Calculated properties

HSE06 hybrid DFT predicts that Ga$_{2}$Mn$_{2}$Se$_{5}$ in #164 (remark: not the ground state) has a total magnetic moment of 10.00 μB per formula unit.

DFT-LDA predicts that MnCu5Sb in P4/mmm (remark: another spin order may be lower) has a magnetic moment of 3.91 μB per formula unit.

r2SCAN meta-GGA gives CuNiSc in #62 a total magnetic moment of 0.00 μB per formula unit.

rev-vdW-DF2 gives orthorhombic GaAsS3 in Cmc2_1, no. 36 a magnetic moment of 0.00 μB/formula unit.

r2SCAN meta-GGA gives MgO in Pm-3m a total magnetic moment per formula unit of 0.00 μB.

r2SCAN meta-GGA gives Cr$_{4}$Sb$_{5}$V in #194 a magnetic moment of 0.00 μB/formula unit.

r2SCAN+U predicts that hexagonal elpasolite CrCs$_{2}$F$_{6}$Na (remark: the magnetic order is undecided) has a total magnetic moment per formula unit of 3.0 μB.

optB88-vdW gives Mn$_{3}$Te$_{8}$W in #166 (remark: another spin order may be lower) a total magnetic moment of 9.49 μB/formula unit.

DFT (PBEsol) gives F$_{6}$Rb$_{2}$Re in #164 (remark: other calculations of this phase find no net moment) a total magnetic moment per formula unit of 3.00 μB.

r2SCAN+rVV10 predicts that BrI$_{3}$Li$_{4}$ in #121 has a magnetic moment of 0.00 μB per formula unit.

r2SCANh predicts that Zn7PdTa16O48 in Cmmm has a magnetic moment of 2.00 μB per formula unit.

r2SCAN meta-GGA gives Ag$_{2}$FO in #52 a net moment of 0.00 μB/formula unit.

r2SCAN meta-GGA predicts that LiScO2 in I41/amd has a net magnetic moment of 0.00 μB per formula unit.

HSEsol gives LiO$_{2}$Ta in #194 a total magnetic moment of 0.00 μB/formula unit.

r2SCAN meta-GGA predicts that AsRb in #14 has a net moment per formula unit of 0.00 μB.

r2SCAN+rVV10 gives Au$_{2}$O$_{10}$Se$_{3}$ in #36 a total magnetic moment of 0.00 μB per formula unit.

rVV10 predicts that Cu$_{2}$HgO$_{4}$Si in #164 has a total magnetic moment per formula unit of 0.43 μB.

rVV10 predicts that Co$_{2}$CuSn in #123 (remark: another spin order may be lower) has a total spin moment per formula unit of 1.20 μB.

r2SCAN meta-GGA predicts that Au$_{2}$CaNi in #63 has a magnetic moment of 0.00 μB per formula unit.

r2SCAN meta-GGA predicts that CsMgVO4 in Pnma has a total magnetic moment per formula unit of 0.00 μB.

r2SCAN meta-GGA gives NpOs$_{2}$ in #227 a total magnetic moment of 3.1 μB/formula unit.

r2SCAN meta-GGA predicts that CsLiO$_{4}$W in #82 has a magnetic moment of 0.00 μB/formula unit.

r2SCAN meta-GGA predicts that Al$_{6}$O$_{12}$Te in #148 has a total spin moment per formula unit of 0.00 μB.

r2SCAN meta-GGA predicts that FLiO$_{9}$W$_{3}$ in #9 has a net moment per formula unit of 0.00 μB.